Simulation summary

According to r2SCAN meta-GGA, ZnSnWO6 (zinc tin tungsten oxide) (P-31c) has an energy above the ground-state hull of 110 meV per atom, a cohesive energy per atom of 5.25 eV per atom, a ρ of 7.67 g/cc and a spin-orbit-corrected formation energy per atom of -1.932 eV per atom.

At the r²SCAN shifted to the HSE06 gap level, BaSn(AsO4)2 (C2/m) shows an E_onset (direct absorption, α = 1/μm) of 5.23 eV, a theoretical energy difference ΔE (absorption onset minus band gap) of 0.39 eV, an E_onset (direct absorption, α = 10/μm) of 6.23 eV, a coefficient of direct absorption for 589 nm light of 0.00 per μm and an ideal PCE at 0.5 μm absorber thickness (direct transitions only) of 0.0 %.

At the r²SCAN+rVV10 level, LiZn2InTe4 (lithium zinc indium telluride) (I-42m) shows a m_e* of 0.18 m0.

According to r²SCAN+rVV10, AgAu2F12 (silver gold fluoride) (P-1) has a Neel temperature of 2.5 K, a mean-field transition temperature T_MF of 4.2 K, a θ_CW of 0.89 K, an energy span of the magnon dispersion of 3.5 meV, a fastest spin-wave speed of 0.91 km s⁻¹ and a min. magnon speed of 0.35 km s⁻¹.

According to PET-OMAD-S (machine-learned potential), intermetallic W2NbIr (Ama2) has a mean atomic volume of 15.8 Å3/atom.

According to HSE06 hybrid DFT, MnPtF6 (R-3) (+2% uniaxial strain along [11-20]) has a length of lattice vector c of 13.88 Å, a ρ of 5.213 g/cc, an average nearest-neighbor distance ⟨d_NN⟩ of 1.955 Å, a shortest Pt–neighbor distance in the first coordination shell of 1.934 Å and a maximum first-shell Pt–neighbour separation r_max of 1.935 Å. When unstrained MnPtF6 (LiSbF6 type, R-3) is measured, a = 5.09, c = 14.23 Å (powder) and the density is 5.64 g/cm³ (powder).

At the HSE06+D3(BJ) level, AgGaP2Se4S2 (C2) (remark: doubtful) shows a directionally averaged hole effective mass (harmonic mean) of 0.585 m0.

According to r2SCAN meta-GGA, YAg6Ge2 (yttrium silver germanide) (P4/mmm) has a theoretical bandgap energy of 0.00 eV.